Computed values

Crystal & Space group & Case & Theory & Remark & Result \\
\hline
BaZn(CN$_{2}$)$_{2}$ & Pbca, no. 61 & (010) surface, ZnN$_{2}$ termination above C & r2SCAN & - & surface formation energy 0.53 J m⁻² \\
V$_{4}$Fe$_{3}$Co & P4/mmm, no. 123 & - & r2SCAN & - & spontaneous magnetization 0.011 T; electron spin polarisation at ε$_{F}$ 7 % \\
KCrVCl$_{6}$ & P$\bar{3}$1c, no. 163 & - & r²SCAN+U+rVV10 & - & in-plane (ab) hole effective mass 50 mₑ \\
LiZnF$_{3}$ & R3c, no. 161 & - & r²SCAN, harmonic & - & ω$_{max}$ (r2SCAN) 568 cm-1; minimum r2SCAN phonon frequency at cell-doubling zone-boundary points (negative if imaginary) 89 cm-1; r2SCAN first phonon gap ω$_{top}$/ω$_{bottom}$ (no gap = 1) 1.07; r2SCAN rms vibrational amplitude of F per Cartesian direction at 0 K 0.0621 Å; centroid of the r2SCAN partial phonon DOS of F 284 cm-1; average force constant of the F atoms from the r2SCAN meta-GGA 105 N/m \\
NbFe$_{2}$B & Cmcm, no. 63 & - & r2SCAN & - & main component V$_{zz}$ of the EFG tensor at B 0.07 ×10²¹ V/m²; B-site field-gradient asymmetry parameter 0.71; modulus of the boron nuclear quadrupole coupling e²Qq/h 0.067 MHz; maximum boron nuclear quadrupole resonance (NQR) frequency 0.036 MHz \\
ordered Ge$_{0.1}$Si$_{0.9}$ & R3m, no. 160 & - & HSE06+D3 & - & formation energy from the elements 0.02 eV atom⁻¹ \\
BaIrPb & P4/nmm, no. 129 & - & r2SCAN & - & mean atomic volume 29.6 Å^3/atom \\
KAg$_{7}$Ga$_{8}$Te$_{8}$S$_{8}$ & P1, no. 1 & - & HSEsol & - & formation energy from the elements -0.51 eV atom⁻¹ \\
vacancy-ordered double perovskite cesium zirconium chloride & - & - & r²SCAN+rVV10 & - & mean Bader atomic volume of cesium 36.0 Å^3; mean Bader atomic volume of zirconium 11.5 Å^3; mean Bader atomic volume of chlorine 31.6 Å^3 \\
Zn2ScSbO6 & R3 & holes & r²SCAN + SOC & - & S at carrier concentration 1e+18 cm⁻³ and T = 900 K 860 uV/K; S at carrier concentration 1e+19 cm⁻³ and T = 900 K 662 uV/K; S at carrier concentration 1e+20 cm⁻³ and T = 900 K 464 uV/K; S at carrier concentration 1e+21 cm⁻³ and T = 900 K 265 uV/K \\
Fe$_{2}$NiPt & I4/mmm, no. 139 & - & HSE06 & - & calculated bandgap energy 0.00 eV \\
I41/amd YSi2(101) on I41/a ZrGeO4(103) & - & - & r²SCAN+rVV10 & - & shortest interfacial contact distance 1.68 Å; interfacial dipole -1.30 eV \\
CaFeCoC2 & I-4m2 & - & r²SCAN+rVV10 & - & density of states within about 0.2 eV of the Fermi energy 0.391 states/eV per atom \\
Sc$_{3}$Ru$_{2}$Cu & Cmmm, no. 65 & - & r2SCAN & - & average interband dielectric loss factor ε″ over the 800–2500 nm band 39 \\
amorphous (ZnO)$_{0.8}$(SiO$_{2}$)$_{0.2}$ & - & - & r²SCAN+rVV10 & a learned potential made the glass; this method failed its lab check; its conductivities tend to be low & AF thermal conductivity at 100 K 0.434 W/m·K; AF thermal conductivity at 150 K 0.545 W/m·K; AF thermal conductivity at 200 K 0.615 W/m·K; AF thermal conductivity at 250 K 0.662 W/m·K; AF thermal conductivity at 400 K 0.738 W/m·K; AF thermal conductivity at 500 K 0.762 W/m·K \\
NiPt$_{9}$Al$_{2}$ & P4/mmm, no. 123 & - & r2SCAN & - & per-atom electron population of the occupied Ni(3d) states 8.7; Ni 3d-band center vs. E$_{F}$ (occupied states) -2.09 eV; per-atom electron population of the occupied Pt(5d) states 8.9; Pt 5d-band center vs. E$_{F}$ (occupied states) -3.64 eV; per-atom electron population of the occupied Al(3p) states 2.1; Al 3p-band center vs. E$_{F}$ (occupied states) -5.12 eV \\
Pb$_{2}$GaNbO$_{6}$ & P4/mmm, no. 123 & - & r²SCAN+rVV10 & - & formation energy from the elements -2.11 eV atom⁻¹ \\
K4Li2TiGe4O13 & P4nc & - & r2SCAN & - & ferroelectric switching barrier (upper bound) 139 meV atom⁻¹; polar well depth ΔE per atom (upper bound) 139 meV atom⁻¹; ideal polarisation reversal field (upper limit) 113 MV/cm; energy of the nonpolar reference structure relative to the polar phase 139 meV atom⁻¹ \\
SnBrCl & Pnma, no. 62 & - & r²SCAN+rVV10 & - & E_above_hull 0.0 meV atom⁻¹; cohesive energy 3.12 eV atom⁻¹; D$_{calc}$ 4.56 g/cc; energy of formation including the spin-orbit interaction -1.027 eV atom⁻¹ \\
BaAlSi & P6$_{3}$/mmc, no. 194 & - & r2SCAN & - & formation energy from the elements -0.47 eV atom⁻¹ \\
Sc$_{2}$In$_{3}$PuTe$_{6}$ & C2/m, no. 12 & - & HSE06 & - & calculated bandgap energy 0.32 eV \\
Fe$_{4}$CoRhSi$_{2}$ & P$\bar{4}$m2, no. 115 & - & r2SCAN & - & mean Bader atomic volume of iron 10.3 Å^3; mean Bader atomic volume of cobalt 11.2 Å^3; mean Bader atomic volume of rhodium 15.5 Å^3; mean Bader atomic volume of silicon 11.6 Å^3 \\
MgVZn$_{6}$ & P4/mmm, no. 123 & - & r2SCAN & - & calculated bandgap energy 0.00 eV \\
potassium tetrathiomolybdate & Pnma, no. 62 & - & r²SCAN+rVV10 shifted to the HSE06 gap & - & calculated onset energy in excess of the band gap E$_{g}$ 0.20 eV; threshold energy for direct absorption of 10 per micrometer 2.56 eV; coefficient of direct absorption for 589 nm light 0.00 per μm; limiting efficiency of a 0.5-micrometre-thick solar cell based on the direct absorption spectrum 15.5 % \\